Ba$_3$Fe$_2$RhO$_9$ [P$\bar{3}$m1, No. 164] / r2SCAN+U / calculated derivative of the smallest direct gap with respect to ln V -0.27 eV / slope of ln(magnetic moment) vs. ln(volume) 0.06 / hydrostatic bulk modulus 140 GPa
Cu4O(AsO4)2 [P-1] / r²SCAN / calculated derivative of the smallest direct gap with respect to ln V 1.36 eV / slope of ln(magnetic moment) vs. ln(volume) 0.07 / hydrostatic bulk modulus 65.7 GPa
Sr$_2$SnS$_3$ [C2/c, No. 15] / r2SCAN+rVV10 / calculated derivative of the smallest direct gap with respect to ln V 3.29 eV / hydrostatic bulk modulus 51.0 GPa